Simulation summary

We ran r²SCAN on ZrAuGaAl (space group Pmmm) and found that its elastic stiffness constant C44 is 68.9 GPa, its elastic stiffness constant C55 is 62.8 GPa and its elastic stiffness constant C66 is 76.4 GPa.
When SrRh4As3 (space group P4/mmm) is calculated with r²SCAN, the elastic stiffness constant C11 is 218 GPa, the elastic stiffness constant C12 is 106 GPa, the elastic stiffness constant C13 is 72.8 GPa, the elastic stiffness constant C33 is 110 GPa, the elastic stiffness constant C44 is 36.8 GPa and the elastic stiffness constant C66 is 96.8 GPa.